First-principles data

formula	functional	result
As(01-12)–h-BN monolayer interface	r²SCAN+rVV10	unrelaxed separation energy per unit area 0.294 J/m2; vertical distance between the monolayer and the surface 3.451 Å; WF of the contact 4.474 eV; shift of the vacuum level caused by the 2D overlayer -0.221 eV
Mg(10-10)–WS2 monolayer interface	r²SCAN+rVV10	unrelaxed separation energy per unit area 0.487 J/m2; vertical distance between the monolayer and the surface 2.55 Å; WF of the contact 3.743 eV
TiC(100)–MoSSe monolayer (Se side down) interface	r²SCAN+rVV10	unrelaxed separation energy per unit area 0.446 J/m2; vertical distance between the monolayer and the surface 3.209 Å; WF of the contact 4.682 eV; shift of the vacuum level caused by the 2D overlayer 0.633 eV
monolayer GeS on ZrTe2	r²SCAN+rVV10	unrelaxed separation energy per unit area 0.285 J/m2; vertical distance between the monolayer and the surface 3.357 Å; WF of the contact 5.010 eV; shift of the vacuum level caused by the 2D overlayer -0.038 eV
graphite–PbI2 monolayer interface	r²SCAN+rVV10	unrelaxed separation energy per unit area 0.219 J/m2; WF of the contact 4.276 eV; shift of the vacuum level caused by the 2D overlayer 0.096 eV
TiS2–GeS monolayer interface	r²SCAN+rVV10	unrelaxed separation energy per unit area 0.323 J/m2; vertical distance between the monolayer and the surface 3.069 Å; WF of the contact 5.914 eV; shift of the vacuum level caused by the 2D overlayer -0.567 eV
monolayer GaSe on In(001)	r²SCAN+rVV10	unrelaxed separation energy per unit area 0.315 J/m2; vertical distance between the monolayer and the surface 3.35 Å; WF of the contact 3.98 eV; shift of the vacuum level caused by the 2D overlayer 0.0456 eV
As(01-12)–antimonene monolayer interface	r²SCAN+rVV10	unrelaxed separation energy per unit area 0.342 J/m2; vertical distance between the monolayer and the surface 3.308 Å; WF of the contact 4.550 eV; shift of the vacuum level caused by the 2D overlayer -0.307 eV
Os(10-10)–MoS2 monolayer interface	r²SCAN+rVV10	unrelaxed separation energy per unit area 1.865 J/m2; vertical distance between the monolayer and the surface 2.249 Å; WF of the contact 5.193 eV; shift of the vacuum level caused by the 2D overlayer -0.214 eV
monolayer GaTe on Pb(111)	r²SCAN+rVV10	unrelaxed separation energy per unit area 0.329 J/m2; vertical distance between the monolayer and the surface 3.512 Å; WF of the contact 3.849 eV; shift of the vacuum level caused by the 2D overlayer 0.095 eV
Mg(0001)–MoSSe monolayer (Se side down) interface	r²SCAN+rVV10	unrelaxed separation energy per unit area 0.504 J/m2; vertical distance between the monolayer and the surface 2.80 Å; WF of the contact 3.85 eV; shift of the vacuum level caused by the 2D overlayer 1.09 eV
Pt(100)–MoSSe monolayer (S side down) interface	r²SCAN+rVV10	unrelaxed separation energy per unit area 1.697 J/m2; vertical distance between the monolayer and the surface 2.219 Å; WF of the contact 5.824 eV; shift of the vacuum level caused by the 2D overlayer -1.401 eV